Calculations on C10H11N3O5 (P-1) with r2SCAN+rVV10 yield a volume of the unit cell (Z = 2) of 522.6 Å³.
With DFT (PBEsol), we obtain for the Pd-Pt-Co-Al compound Pd3Pt3CoAl2 (Cm) a volume of the unit cell (Z = 2) of 251.3 Å³.
Calculations on the Co-Ag-Ni-Al compound CoAgNi4Al8 (P2/m) with MACE-MPA-0 (machine-learned potential) yield a volume of the unit cell of 193.2 Å³ and a number of formula units Z of 1.
With PBE+D3(BJ), we obtain for Ta2WNbSe8 (P3m1) a volume of the unit cell of 251.5 Å³ and a number of atoms in the cell of 12.